TiNbC (P3m1, #156)
functional: DFT (r2SCAN)
states at the Fermi level: 0.56 per eV per atom

LaAu4Ga2Al (R-3m)
functional: DFT (r2SCAN)
states at the Fermi level: 0.34 per eV per atom

Ni2Fe3Ti(PO4)6 (R3, #146)
functional: r2SCAN+U
states at the Fermi level: 0.26 per eV per atom

BaPd2GaSb (P4/nmm, #129)
functional: DFT (r2SCAN)
states at the Fermi level: 0.56 per eV per atom

Sc2PtSe (Cmcm, #63)
functional: DFT (r2SCAN)
states at the Fermi level: 0.70 per eV per atom

Ca2Ni4ZnSb3 (P-4m2, #115)
functional: DFT (r2SCAN)
states at the Fermi level: 0.50 per eV per atom

PdVTe4 (Cm, #8)
functional: r2SCAN+rVV10
states at the Fermi level: 0.41 per eV per atom

LiPd2Sn2 (P-3m1, #164)
functional: DFT (r2SCAN)
states at the Fermi level: 0.26 per eV per atom

Sc3IrPd2 (Cmmm, #65)
functional: DFT (r2SCAN)
states at the Fermi level: 0.55 per eV per atom

Pd13B2 (P-1, #2)
functional: DFT (r2SCAN)
states at the Fermi level: 0.72 per eV per atom

Zr3Se (I-4, #82)
functional: DFT (r2SCAN)
states at the Fermi level: 0.72 per eV per atom

Ba4RhTi3O12 (P3m1)
functional: DFT (r2SCAN)
states at the Fermi level: 0.21 per eV per atom

Hf2Zr8MnSb5 (I422)
functional: DFT (r2SCAN)
states at the Fermi level: 0.68 per eV per atom

MgNbRh2 (Fm-3m, #225)
functional: DFT (r2SCAN)
states at the Fermi level: 0.77 per eV per atom

Cs2Cd3ScF12 (R-3m, #166)
functional: DFT (r2SCAN)
states at the Fermi level: 0.12 per eV per atom

MgCoIn4 (I4/mcm, #140)
functional: DFT (r2SCAN)
states at the Fermi level: 0.50 per eV per atom

Ti2PdIn (P21/m, #11)
functional: DFT (r2SCAN)
states at the Fermi level: 0.54 per eV per atom

La3Ni2RhSn3 (P-62m, #189)
functional: DFT (r2SCAN)
states at the Fermi level: 0.37 per eV per atom

Sr4Zn3In (I4/mmm, #139)
functional: DFT (r2SCAN)
states at the Fermi level: 0.57 per eV per atom

Hf2AuAl3 (R-3m)
functional: DFT (r2SCAN)
states at the Fermi level: 0.44 per eV per atom

MgCu6In (Amm2, #38)
functional: DFT (r2SCAN)
states at the Fermi level: 0.31 per eV per atom

Li3PaHf2Se6 (C2/m, #12)
functional: DFT (r2SCAN)
states at the Fermi level: 0.29 per eV per atom

Nb3Mn8Ga (R3m, #160)
functional: DFT (r2SCAN)
states at the Fermi level: 0.72 per eV per atom

Zr6Al2P (P-62m, #189)
functional: DFT (r2SCAN)
states at the Fermi level: 0.77 per eV per atom

Ti3ZnGa2 (P4/mmm, #123)
functional: DFT (r2SCAN)
states at the Fermi level: 0.45 per eV per atom

Hf8Co3Cu (C222, #21)
functional: DFT (r2SCAN)
states at the Fermi level: 0.78 per eV per atom

Mo2Co (I4/mcm, #140)
functional: DFT (r2SCAN)
states at the Fermi level: 0.91 per eV per atom

Sc4ZnGaAl2 (R-3m, #166)
functional: DFT (r2SCAN)
states at the Fermi level: 0.42 per eV per atom

La5Ag4 (C2/m, #12)
functional: DFT (r2SCAN)
states at the Fermi level: 0.96 per eV per atom

La3Pd2Sb4 (C2/m, #12)
functional: r2SCAN+rVV10
states at the Fermi level: 0.33 per eV per atom

La3MnPt8 (R3m, #160)
functional: DFT (r2SCAN)
states at the Fermi level: 0.46 per eV per atom

Ta6FeRu5 (Immm)
functional: DFT (r2SCAN)
states at the Fermi level: 0.74 per eV per atom